DFT results

## Nb4Ga2BC (P-31m)
PBEsol results
remark: doubtful
energy of mixing ΔE_mix (reference states: Nb2GaC and Nb2GaB, both in space group P63/mmc): -16.60 meV atom⁻¹